At the r2SCAN+rVV10 level, Y2N (R-3m, rhombohedral) shows a net moment of 0.00 μB per formula unit.